Fe3Pt7 intermetallic (C2/m); r²SCAN+DMFT at 600 K with a fixed double counting, paramagnetic, from the conductivity under 0.5 eV; DMFT plasma frequency from the optical conductivity below 0.5 eV 5.57 eV